Simulation summary

Crystal, Symmetry, System, Functional, Remark, Result
silicon carbide, -, "interstitial Sb diffusion, 4H, q = +3", CCSD(T) embedded in RPA+, this method missed its lab check, barrier height for (0 0 1) in-plane migration 3.79 eV
Cr2B3, #63, "B vacancy diffusion, path: the easiest", r2SCAN on a learned potential's paths, -, barrier height for migration 0.81 eV
beryllium telluride, #216, "Te vacancy diffusion, ion charge: -2, path: the easiest", r2SCAN on a learned potential's paths, -, barrier height for migration 2.27 eV
titanium dioxide, #141, "diffusion of the Al_Ti-V_Ti complex, anatase, q = -5", DFT-HSE06, "The guest and the vacancy have formal charges of one sign, so they may repel, and be kept together only by the definition", migration energy for two-dimensional diffusion in the (1 0 -1) plane 2.24 eV; highest TS energy among impurity hops 2.24 eV
ZnTe, -, "Ga migration by the vacancy mechanism, zinc-blende, on Zn's site, paired with a vacancy of Zn, charge -1", DFT-r2SCAN, this method missed its lab check, migration barrier in all three dimensions 1.64 eV
scandium oxide, #206, "interstitial Zr diffusion, bixbyite, q = +2", DFT-r2SCAN, -, energy barrier for three-dimensional migration 1.64 eV
Al2O3, -, "Co migration by the interstitial mechanism, corundum, charge +3", RPA+ on r2SCAN's orbitals, "At the highest saddle the closed shell isn't the lowest electronic state; If the spin changes on the way, to 4 unpaired electrons, the barrier in r2SCAN in the smaller cell could be as low as 4.15 eV; If the spin changes on the way, to 2 unpaired electrons, the barrier in r2SCAN could be as low as 3.87 eV; If the spin changes on the way, to 2 unpaired electrons, the barrier in HSE06 could be as low as 3.60 eV; this method missed its lab check", energy barrier to migration along [0 0 1] 4.31 eV
BN, -, "Na migration by the interstitial mechanism, zinc-blende, charge +1", CCSD(T) embedded in RPA+, this method missed its lab check, migration barrier in all three dimensions 1.97 eV
Ga2O3, -, "N migration by the interstitial mechanism, β-phase, charge +1, unpaired electrons: 2", RPA+ on HSE06's orbitals, "If the spin changes on the way, to 0 unpaired electrons, the barrier in r2SCAN could be as low as 1.16 eV, or lower if opposite spins part; If the spin changes on the way, to 0 unpaired electrons, the barrier in HSE06 could be as low as 1.17 eV, or lower if opposite spins part; In r2SCAN, in the smaller cell, this record's own spin lies at only 1.11 eV at the highest saddle of the path with 0 unpaired electrons; this method missed its lab check", energy barrier to migration along [0 1 0] 1.77 eV
molybdenum disulfide, #194, "interstitial B diffusion, bulk 2H, q = -1", DFT-r2SCAN, -, migration energy for two-dimensional diffusion in the (0 0 1) plane 1.04 eV; upper bound for the barrier height of long-range 3-D migration 1.40 eV
Na2Cu(NO3)4, #14, "Na vacancy diffusion, ion charge: 1, path: the easiest", r2SCAN on a learned potential's paths, -, barrier height for migration 0.47 eV
lithium tantalate, -, "O vacancy diffusion, rhombohedral, q = +2", DFT-HSE06, not checked against measurements, single-hop diffusion barrier at the shortest hop distance of 2.72 Å 0.89 eV
platinum, #225, "diffusion of the Zn_Pt-V_Pt complex, fcc", DFT-r2SCAN, -, energy barrier for three-dimensional migration 1.24 eV; highest TS energy among impurity hops 0.53 eV; diffusion activation energy 1.85 eV; formation energy of a vacancy 0.58 eV; solute-vacancy binding energy (positive when binding is favorable) -0.04 eV
HfSiO4, -, "N migration by the interstitial mechanism, zircon-type, charge -3", DFT-HSE06, this method missed its lab check, energy barrier to migration along [0 1 0] 1.66 eV
lanthanum aluminate, -, "La vacancy diffusion, rhombohedral, q = -3", RPA+ on r2SCAN's orbitals, "In 80 sites r2SCAN's value is 5.07 eV, so it may not be converged with the cell's size; not checked against measurements", single-hop diffusion barrier at the shortest hop distance of 3.79 Å 5.25 eV
MgO, -, "F migration by the vacancy mechanism, rock-salt, on O's site, paired with a vacancy of O, charge +1", RPA+ on HSE06's orbitals, At the highest saddle the closed shell isn't the lowest electronic state; this method missed its lab check, migration barrier in all three dimensions 4.37 eV
gallium antimonide, -, "interstitial Ni diffusion, zinc-blende, q = 0", DFT-HSE06, -, migration barrier in all three dimensions 0.45 eV
Sr2CoSbO6, #12, "O vacancy diffusion, ion charge: -2, path: the easiest", HSE06 on a learned potential's paths, -, barrier height for migration 0.79 eV
germanium dioxide, #136, "interstitial S diffusion, rutile, q = 0", DFT-HSE06, -, migration energy (E_m) parallel to [0 0 1] 0.88 eV
La3AgGeS7, P63, "Ag migration by the interstitial mechanism, charge: 1, path: the easiest", r2SCAN on a learned potential's paths, -, barrier height for migration 0.30 eV
tungsten disulfide, -, "interstitial Fe diffusion, bulk 2H, q = +1, unpaired electrons: 3", RPA+ on r2SCAN's orbitals, this method missed its lab check, barrier height for (0 0 1) in-plane migration 0.41 eV
α-cobalt, #194, "Co vacancy diffusion, path: the easiest", r2SCAN on a learned potential's paths, -, barrier height for migration 0.67 eV
WSe2, P63/mmc, "Co migration by the interstitial mechanism, bulk 2H, charge +1, unpaired electrons: 2", DFT-HSE06, -, migration energy for two-dimensional diffusion in the (0 0 1) plane 0.60 eV
lithium oxide, #225, "interstitial Li diffusion, ion charge: 1, path: the easiest", r2SCAN on a learned potential's paths, -, barrier height for migration 0.57 eV
boron arsenide, -, "interstitial N diffusion, zinc-blende, q = -1", RPA+ on HSE06's orbitals, "HSE06's own value at that k-point differs by 0.38 eV from that with the cell's usual sampling, so the defect's levels disperse or its state differs; this method missed its lab check", migration barrier in all three dimensions 1.51 eV
Ba2ZrTiO6, #225, "Ba vacancy diffusion, ion charge: 2, path: the easiest", HSE06 on a learned potential's paths, -, barrier height for migration 4.54 eV
InGaAs2, -, "interstitial C diffusion, ordered zinc-blende, q = +2", RPA+ on r2SCAN's orbitals, -, barrier height for (0 0 1) in-plane migration 0.90 eV
calcium fluoride, #225, "diffusion of the Si_Ca-V_Ca complex, fluorite-type, q = 0", DFT-HSE06, -, energy barrier for three-dimensional migration 1.51 eV
lanthanum oxide, -, "interstitial Au diffusion, hexagonal, q = +1", RPA+ on r2SCAN's orbitals, this method missed its lab check, barrier height for (0 0 1) in-plane migration 0.29 eV
gallium phosphide, #216, "interstitial Au diffusion, zinc-blende, q = -1", DFT-r2SCAN, -, energy barrier for three-dimensional migration 1.08 eV
In2O3, -, "Ga migration by the interstitial mechanism, bixbyite, charge +3", RPA+ on r2SCAN's orbitals, this method missed its lab check, migration barrier in all three dimensions 1.07 eV
yttrium oxyfluoride, -, "interstitial Fe diffusion, rhombohedral, q = +1, unpaired electrons: 3", DFT-r2SCAN, this method missed its lab check, barrier height for (0 0 1) in-plane migration 2.53 eV